[r²SCAN] La8PbSrSi6O26 (P3, no. 143): shear modulus = 54 GPa, Young's modulus = 142 GPa